Simulation summary

Task: estimate the DFT (r2SCAN) result for BaPdGe2 (Cmcm).
Answer: volume of the unit cell (Z = 4) 376.8 Å³ and volume per atom 23.55 Å³

Task: estimate the BEEF-vdW result for ordered Hg0.5Zn0.5S (Cm, No. 8).
Answer: unit-cell volume 381.1 Å³, number of atoms in the cell 16 and volume per atom 23.82 Å³

Q: What does DFT (r2SCAN) give for Ta2Nb10InSn3 (Pmmm, No. 47)?
A: The conventional cell volume is 298.6 Å³, the number of formula units Z is 1 and the volume per atom is 18.66 Å³.

Task: estimate the DFT (r2SCAN) result for Ti6CN3 (P2_1/m, No. 11).
Answer: unit cell volume 222.8 Å³ and number of atoms in the cell 20

Q: What does r²SCAN+rVV10 give for BaMgTe2 (R-3m, No. 166)?
A: The cell volume V (hexagonal axes, Z = 3) is 406.8 Å³.

Q: What does PET-OMat-S (machine-learned potential) give for Li2MgSnSe4 (P2/m, No. 10)?
A: The cell volume is 171.4 Å³ and the number of formula units Z is 1.

Q: What does DFT (r2SCAN) give for Ca6Si3O11(OH)2 (P-1)?
A: The volume of the unit cell is 594.7 Å³ and the number of formula units Z is 2.

Q: What does DFT (r2SCAN) give for LiSr2Nb3O10 (I-4m2, No. 119)?
A: The unit cell volume is 428.2 Å³, the number of atoms in the cell is 32 and the volume per atom is 13.38 Å³.